Calculated properties

| crystal | symmetry | method | remark | result |
|---|---|---|---|---|
| W$_{2}$SeTe$_{3}$ | No. 12 | LDA | - | conventional cell volume (24 atoms) 558.2 Å³ |
| indium gallium aluminum arsenide (In$_{2}$Ga$_{4}$AlAs$_{7}$) | No. 44 | PBEsol | - | conventional cell volume (28 atoms) 678.8 Å³ |
| wurtzite ZnO | - | LDA | - | conventional cell volume 45.49 Å³; number of formula units Z 2 |
| sodium chromium oxide (NaCr$_{2}$O$_{4}$) | No. 74 | PBEsol | not the ground state | conventional cell volume (Z = 4) 300.5 Å³; volume per atom 10.73 Å³ |
| Ge$_{7}$Si$_{3}$ | No. 160 | optB86b-vdW | - | conventional cell volume (hexagonal axes) 680.8 Å³; number of atoms in the cell 30 |
| PbGeP$_{2}$ | No. 156 | r²SCAN+D3(BJ) | - | conventional cell volume 108.6 Å³; number of atoms in the cell 4 |
| intermetallic Ti$_{2}$IrAl$_{5}$ | No. 12 | r²SCAN+D3(BJ)-ATM | - | conventional cell volume (16 atoms) 242.1 Å³ |
| K2CdSnO4 | C2 | r²SCAN+rVV10 | - | conventional cell volume (Z = 2) 274.4 Å³ |